Calculated properties

Formula, Space group, Method, Remark, Total magnetic moment per formula unit [μB]
Fe-Pd-Ni compound Fe3PdNi2, C2/m, WC, another spin order may be lower, 9.68
Cr-Fe-Rh compound CrFeRh, I4mm, r²SCAN, -, 0.00
Rh-Co-Ni compound Rh8CoNi, P2/m, LDA, another spin order may be lower, 2.54
barium gadolinium iron oxide (BaGdFe2O5), Pmma, r²SCAN+U, -, 0.00